First-principles data

Compound & Symmetry & System & expt. & Theory & Remark & Result \\
\hline
trigonal CsAgHfBr$_{6}$ & P-31c, trigonal & - & - & r2SCAN+rVV10 & - & E$_{hull}$ 74 meV atom⁻¹; atomisation energy per atom 3.59 eV/atom; density ρ 4.31 g/cm³; formation energy per atom including spin-orbit coupling -1.417 eV/atom \\
tetragonal NbVSn & I4mm, tetragonal & - & - & DFT-r2SCAN & - & density of states at the Fermi level with spin-orbit coupling 0.43 per eV per atom \\
tetragonal Tl$_{3}$ReClF$_{6}$ & P4/mbm, tetragonal & - & - & DFT-r2SCAN & - & magnetization M 0.27 μB per atom \\
Ge2Si & I4/mmm & (103) surface & - & DFT-r2SCAN & - & surface energy γ 1.05 J m⁻² \\
α′-CoFe & - & - & ordered moment 3 μB (B2, for Fe, ordered alloy, approximate value, polarised neutron diffraction) & PBEsol+SOC & - & density of states within about 0.4 eV of the Fermi energy 0.915 states/eV per atom; largest atomic spin magnetic moment 2.740 μ_B; maximum absolute site-resolved orbital moment m$_{orb}$ 0.069 μ_B \\
triclinic Ti$_{15}$VO$_{24}$ & P1, triclinic & - & - & r2SCAN+U & - & E$_{hull}$ 9 meV atom⁻¹; density ρ 4.44 g/cm³ \\
monoclinic CuMgMn$_{3}$O$_{8}$ & C2/m, monoclinic & - & - & r2SCAN+U & - & electron effective mass m$_{n}$* (density of states) 3.5 m0; conduction-band effective DOS at 300 K 1.6e+20 cm⁻³; energy distance to the next-lowest conduction band with the same spin orientation 0.32 eV; energy offset to the CBM of the other spin channel 0.85 eV; m$_{h}$* 2.8 m0; hole DOS mass m$_{dh}$ 2.4 m0 \\
orthorhombic YCo$_{2}$Al$_{10}$ & Cmcm, orthorhombic & - & - & DFT-r2SCAN & - & lightness (L*) 83; CIE 1976 a* coordinate 0.00; CIELAB b* (+ yellow, − blue) 2; chroma C* 2 \\
tetragonal CaCoFeF$_{6}$ & P4$_{2}$nm, tetragonal & - & - & r2SCAN+U & - & max. phonon frequency 521 1/cm; zone-center wavenumber ν$_{LO}$ of the highest longitudinal mode 521 1/cm; phonon band centre 254 1/cm; Debye temperature from the first moment of the phonon density of states 487 K; widest gap in the phonon density of states 0 1/cm; vibrational zero-point energy 47.2 meV atom⁻¹ \\
MgZr3N & Pmmm & -1.2% uniaxial strain along [100] & - & DFT-r2SCAN & without LO-TO splitting & highest Γ-point phonon frequency 577 1/cm \\
trigonal Ni$_{2}$RhSb$_{6}$ & P-31m, trigonal & - & - & DFT-r2SCAN & - & mean Bader atomic volume of nickel 13.8 Å3; mean Bader atomic volume of rhodium 20.2 Å3; mean Bader atomic volume of antimony 24.3 Å3 \\
Ba2 Bi1 Ir3 O12 & C2/m & (201̄)-oriented surface, terminated by Bi over Ba & - & DFT-r2SCAN & - & E$_{vac}$ − E$_{F}$ 3.80 eV \\